Fe12NiGe3 (space group Pm-3m) by DFT (r2SCAN) → formation energy per atom -0.01 eV atom⁻¹
Ag6InGa (space group P4/mmm) by DFT (r2SCAN) → Ga 4s electron count per atom (filled states) 1.5, mean energy of the filled gallium 4s states measured from the Fermi level -6.37 eV, Ga 4p electron count per atom (filled states) 2.6, mean energy of the filled gallium 4p states measured from the Fermi level -3.31 eV
murdochite-type Mg6MnO8, +1% uniaxial strain along [001] by BEEF-vdW → maximum atom-resolved spin moment 2.819 Bohr magnetons, total energy per atom referenced to zero strain 0.562 meV atom⁻¹, σ (uniaxial, tension positive) 1.980 GPa
Sc2MgRh (space group P4/mmm) by DFT (r2SCAN) → density of states at the Fermi level 0.68 per eV per atom
Br6LiPuRb2 (space group P21/c, no. 14) by r²SCAN+U → rubidium electric field gradient (Vzz) 1.20 ×10²¹ V/m², ηQ(Rb) 0.86, absolute value of the nuclear quadrupole coupling constant of rubidium 3.86 MHz, max. NQR freq. (Rb) 2.15 MHz, lithium electric field gradient (Vzz) -0.019 ×10²¹ V/m², ηQ(Li) 0.37
α-gallium nitride, carbon-nitrogen pair (C_Ga–N_i) by hybrid DFT (HSE06) → total magnetic moment in charge state +3 1 Bohr magnetons, total magnetic moment in charge state +2 0 Bohr magnetons, total magnetic moment in charge state +1 1 Bohr magnetons, total magnetic moment in charge state 0 0 Bohr magnetons
Hf2TaW6 (space group C2/m, no. 12) by PET-OMat-S (machine-learned potential) → volume 17.3 Å³ per atom
Mg2Zn5Ga3 (space group Ibam) by DFT (r2SCAN) → CIE 1976 lightness 86, a* coordinate in CIELAB color space 1, CIELAB b* 0.00, CIELAB chroma C* 1
C6FeMnN6Rb2 (space group R-3m, no. 166) by DFT (r2SCAN) → formation energy per atom -0.23 eV atom⁻¹
MgO3Pd (space group R3c, no. 161), at 600 K by DFT (r2SCAN) → frequency at 50% cumulative lattice thermal conductivity 105 cm⁻¹, frequency at 90% cumulative lattice thermal conductivity 215 cm⁻¹
Al4RhSi2Sr (space group P4/mmm, no. 123) by SG4 → formation energy per atom -0.54 eV atom⁻¹
AuCuGaPd (space group Pmmm, no. 47) by DFT (r2SCAN) → Drude plasma frequency 6.84 eV, rms electron group velocity at EF 7.88 ×10⁵ m/s, ρ0 × λ 8.87 ×10⁻¹⁶ Ω m², min. plasma freq. 6.43 eV, largest intraband plasma frequency 7.47 eV, electrical resistivity times electron mean free path (ρ·λ) for transport along the best axis 8.25 ×10⁻¹⁶ Ω m²
K2Pd3Se4 (space group Fddd, no. 70) by r²SCAN+rVV10 → mass density 5.30 g cm⁻³, energy relative to competing phases -33 meV atom⁻¹, cohesive energy per atom 3.67 eV atom⁻¹
cubic zinc selenide, aluminum-chlorine pair (Al_Zn–Cl_Se) by DFT (r2SCAN) → metastable (+2/+1) double donor level above the valence band 1.98 eV
B2NbO6Yb (space group R-3, no. 148) by DFT (r2SCAN) → nearest-neighbour B–O distance 1.38 Å, nearest-neighbour Nb–O distance 2.10 Å, nearest-neighbour Yb–O distance 2.33 Å
Mo2O3 (molybdenum(III) oxide) (space group P21/m, no. 11) by DFT (r2SCAN) → mass density 7.39 g cm⁻³, energy relative to competing phases 162 meV atom⁻¹, cohesive energy per atom 5.69 eV atom⁻¹, DOS(EF) 0.12 per eV per atom
orthorhombic InGaN2(010) [wurtzite (10-10)] on a tetragonal Tb2O2Te(101) substrate by r²SCAN+rVV10 → ideal work of separation (W_sep) 1.36 J/m², minimum interfacial distance 2.17 Å, interface dipole barrier 1.39 eV
Au3Ta (space group P4/mmm, no. 123) by mBEEF → density of states within about 0.2 eV of the Fermi energy 0.505 states/eV per atom, avg. Fermi velocity vF 6.943 10⁵ m/s
B6Nb2O6Sc7 (space group P-3m1, no. 164) by DFT (r2SCAN) → modulus of rigidity 148 GPa, Young modulus 362 GPa
LiIn (space group Fd-3m) by optB88-vdW → formation energy per atom -0.28 eV atom⁻¹
CuNaTe3U (space group Cmcm, no. 63) by r²SCAN+rVV10 → unsigned on-site spin magnetic moment (U, w/ SOC) 2.04 Bohr magnetons
a-Ge21Te65S14 (at.%) by r²SCAN+rVV10 (remark: a learned potential made the glass) → ρ 5.001 g cm⁻³, Young modulus 19.562 GPa, average number of nearest neighbors per atom 2.527, mean bond length 2.609 Å, formation energy -0.001 eV atom⁻¹
GaGePSe (space group P3m1, no. 156) by PET-OMat-S+D3(BJ) (machine-learned potential) → Voigt–Reuss–Hill shear modulus 31.80 GPa, E_Hill 75.26 GPa, elastic stiffness constant C11 123.6 GPa, elastic stiffness constant C12 20.55 GPa, elastic stiffness constant C13 14.09 GPa, elastic stiffness constant C33 48.30 GPa
Al2Cu2SeTe3 (space group C2, no. 5), substitutional silicon impurity at the aluminum site by DD-RSH-CAM (remark: further charges may be stable) → (+1/-1) transition level above the valence band 1.55 eV, (+1/-1) transition level below the conduction band 0.94 eV
Au2KPSe4 (space group I222, no. 23) by PBE0 → calculated E_gap 2.48 eV
(1 0 2)-oriented Cl5CuK2 surface (space group Pnma, no. 62) by r²SCAN+rVV10 → surface energy γ 0.24 J/m²
Cd4MgSe5 (space group I-4, no. 82), missing cadmium atom, in the growth that favours it most by r²SCAN+rVV10 with HSE06 band edges → formation energy (EF = Eg/2) 1.93 eV
AlO2Pd (space group R-3m, no. 166) by DFT (r2SCAN) → mass density 6.63 g cm⁻³, energy relative to competing phases -11 meV atom⁻¹, cohesive energy per atom 5.57 eV atom⁻¹, DOS(EF) 0.11 per eV per atom
Ag4CaZn2 (space group I4/mmm, no. 139) by DFT (r2SCAN) → electron-phonon resistivity at 300 K 12.0 micro-ohm cm
Br6ErIn2K (space group R3, no. 146) by hybrid DFT (HSE06) (remark: 4f levels left out) → calculated E_gap 4.04 eV
(1 0 0)-oriented tau-manganese aluminum surface, terminated by half a plane of Mn over Al by DFT (r2SCAN) → azimuthally averaged tensile surface stress 1.4 N/m
MgCd3S4 (space group P-43m) by DFT (r2SCAN) → r2SCAN phonon thermal conductivity in the a direction at 300 K from Boltzmann transport theory 8.85 W m-1 K-1, r2SCAN lattice thermal conductivity κL in the b direction at 300 K from the phonon Boltzmann equation 8.85 W m-1 K-1, lattice thermal conductivity along the c axis at 300 K (BTE, r2SCAN) 8.85 W m-1 K-1, cutoff MFP giving half of the total lattice thermal conductivity at 300 K by the BTE with the r2SCAN meta-GGA 172.5 nm, mean κ_lat at 300 K with no phonon–isotope scattering (r2SCAN phonon BTE) 9.16 W m-1 K-1, fractional four-phonon contribution to the inverse lifetime of heat-carrying phonons at 300 K from Boltzmann transport theory at the r2SCAN level 24.2 %